hexagonal AgCoO$_{2}$ (10-14)/orthorhombic RuAs$_{2}$ (010) stack, coincidence cell 3 by r2SCAN+rVV10 with HSE06 band edges -> barrier height for holes going from the film to the substrate -0.333 eV, barrier height for electrons going from the substrate to the film 1.46 eV